{"compound": "amorphous Si79Al11Mg10 oxide", "method": "r2SCAN", "remark": "a learned potential made the glass", "zero-frequency dielectric constant": 4.635}